Simulation summary

crystal; space group; case; method; remark; result
Sn2TeSe6; P-31m; -; PET-OMat-S+D3(BJ) (machine-learned potential); -; heat of formation -0.27 eV/atom
H-type La2Si2O7; P-1; -1.6% uniaxial strain along [010]; r2SCAN; -; static dielectric constant ε_0 13.8
Co(0001) (P63/mmc) on InN(0001)A (P63mc); -; -; r2SCAN+rVV10; this method failed a lab check: work of separation; work of interfacial separation 3.06 J/m2
paracelsian (barium aluminum silicate); -; -; r2SCAN; -; "average on-site force constant of Ba 88 N/m; average on-site force constant of Al 476 N/m; average on-site force constant of Si 769 N/m; average on-site force constant of O 341 N/m"
Gd2Rh2Cd; Immm; -; r2SCAN; -; density of electronic states at ε_F 0.55 per eV per atom
Rh4Pt2In2B; I4/mmm; -; r2SCAN; -; "intraband plasma frequency 4.40 eV; root-mean-square Fermi velocity 3.67 ×10⁵ m/s; ρλ 9.98 ×10⁻¹⁶ Ω m²; minimum plasma energy ħω_p 4.23 eV; highest plasma frequency ω_p in any direction 4.73 eV; resistivity scaling figure of merit ρλ for the best axis 9.06 ×10⁻¹⁶ Ω m²"
NaYRuH6; F-43m; Na vacancy, in the growth that favours it most; r2SCAN with HSE06 band edges; further charges may be stable; formation energy (E_F = E_g/2) 2.51 eV
Cs2TlGa3F12; R-3m; -; r2SCAN; -; "density of states effective mass for electrons 2.1 m0; electron effective density of states (Nc) at room temperature 7.6e+19 cm⁻³; E_CB2 − E_CB1 1.10 eV; hole eff. mass 11 m0; m*_DOS,h 18 m0; VB effective density of states at room temperature 2e+21 cm⁻³"